A B interstitial in Ag2CuSbTe4 (space group #121) was studied in r²SCAN+rVV10, where its change in cell volume induced by one extra boron atom equals -6.7 Å3 and its net spin moment change of the simulation cell after inserting one boron atom equals 0.00 μB.